Computed values

- Ba1 Ni2 S4 (space group P21/m), at 600 K: DFT (r2SCAN) median phonon group velocity (heat-carrying modes, minimum-κ direction) 1.8 km s⁻¹, median lifetime of heat-carrying phonons along the direction of lowest thermal conductivity 12 ps
- molysite (FeCl3) (space group R-3), at 300 K: r2SCAN+U+rVV10 median phonon group velocity (heat-carrying modes, minimum-κ direction) 1.6 km s⁻¹, median lifetime of heat-carrying phonons along the direction of lowest thermal conductivity 11 ps